r²SCAN with HSE06 band edges run on SrGe2P2 (P42mc), Ge vacancy, site 4e at 0.33 0.5 0.37 (remark: further charges may be stable) finished: transition level above valence band (+2/+1) = 0.03 eV, transition level below conduction band (+2/+1) = 1.10 eV, transition level above valence band (+1/0) = 0.18 eV, transition level below conduction band (+1/0) = 0.94 eV, transition level above valence band (0/-4) = 1.09 eV, transition level below conduction band (0/-4) = 0.03 eV